Simulation summary

crystal, symmetry, theory, result
Rh2Mg2La, "I4/mmm, tetragonal", DFT-r2SCAN, interband contribution to ε2 at 0.5 eV 47; interband contribution to ε2 at 0.75 eV 28; interband contribution to ε2 at 1 eV 28; interband contribution to ε2 at 1.25 eV 29; interband contribution to ε2 at 1.5 eV 27; interband contribution to ε2 at 2 eV 21
Y3Si2, "Immm, orthorhombic", DFT-r2SCAN, interband contribution to ε2 at 0.5 eV 71; interband contribution to ε2 at 0.75 eV 35; interband contribution to ε2 at 1 eV 20; interband contribution to ε2 at 1.25 eV 12; interband contribution to ε2 at 1.5 eV 12; interband contribution to ε2 at 2 eV 16
AgRh3Mg4, "R-3m, rhombohedral", DFT-r2SCAN, interband contribution to ε2 at 0.5 eV 26; interband contribution to ε2 at 0.75 eV 24; interband contribution to ε2 at 1 eV 27; interband contribution to ε2 at 1.25 eV 28; interband contribution to ε2 at 1.5 eV 25; interband contribution to ε2 at 2 eV 16
AlGa10Mg6, "P-31m, trigonal", DFT-r2SCAN, interband contribution to ε2 at 0.5 eV 225; interband contribution to ε2 at 0.75 eV 113; interband contribution to ε2 at 1 eV 62; interband contribution to ε2 at 1.25 eV 49; interband contribution to ε2 at 1.5 eV 39; interband contribution to ε2 at 2 eV 23
Sn2GaV2, "Cmce, orthorhombic", DFT-r2SCAN, interband contribution to ε2 at 0.5 eV 51; interband contribution to ε2 at 0.75 eV 39; interband contribution to ε2 at 1 eV 34; interband contribution to ε2 at 1.25 eV 28; interband contribution to ε2 at 1.5 eV 27; interband contribution to ε2 at 2 eV 26
Zr3Cu2In3, P-62m, DFT-r2SCAN, interband contribution to ε2 at 0.5 eV 25; interband contribution to ε2 at 0.75 eV 22; interband contribution to ε2 at 1 eV 29; interband contribution to ε2 at 1.25 eV 43; interband contribution to ε2 at 1.5 eV 35; interband contribution to ε2 at 2 eV 21
HfScAs2, "R-3m, rhombohedral", DFT-r2SCAN, interband contribution to ε2 at 0.5 eV 12; interband contribution to ε2 at 0.75 eV 7.9; interband contribution to ε2 at 1 eV 6.5; interband contribution to ε2 at 1.25 eV 6.4; interband contribution to ε2 at 1.5 eV 6.8; interband contribution to ε2 at 2 eV 8.6
Cu4ZrYSi4, "P4/mmm, tetragonal", DFT-r2SCAN, interband contribution to ε2 at 0.5 eV 32; interband contribution to ε2 at 0.75 eV 27; interband contribution to ε2 at 1 eV 30; interband contribution to ε2 at 1.25 eV 33; interband contribution to ε2 at 1.5 eV 29; interband contribution to ε2 at 2 eV 21
Al2Ga8Zn, "C2/m, monoclinic", DFT-r2SCAN, interband contribution to ε2 at 3 eV 8.8; interband contribution to ε2 at 5 eV 1.7
CaZnGa, P63/mmc, DFT-r2SCAN, interband contribution to ε2 at 0.5 eV 33; interband contribution to ε2 at 0.75 eV 46; interband contribution to ε2 at 1 eV 27; interband contribution to ε2 at 1.25 eV 16; interband contribution to ε2 at 1.5 eV 22; interband contribution to ε2 at 2 eV 20
Ba6PSe2Br3, C2/m, r2SCAN+rVV10, interband contribution to ε2 at 0.5 eV 0.33; interband contribution to ε2 at 0.75 eV 0.31; interband contribution to ε2 at 1 eV 0.43; interband contribution to ε2 at 1.25 eV 0.32; interband contribution to ε2 at 1.5 eV 0.24; interband contribution to ε2 at 2 eV 0.18
Cr3WB2, "Fmm2, orthorhombic", DFT-r2SCAN, interband contribution to ε2 at 0.5 eV 79; interband contribution to ε2 at 0.75 eV 43; interband contribution to ε2 at 1 eV 30; interband contribution to ε2 at 1.25 eV 28; interband contribution to ε2 at 1.5 eV 33; interband contribution to ε2 at 2 eV 31